Simulation summary

Q: What does HISS give for a slab cut parallel to the (110) plane of Sr₂V₂O₇ (~12 Å thick, indexed on the ordered crystal's axes, outermost O replaced by S)?
A: The calculated electronic band gap is 3.99 eV.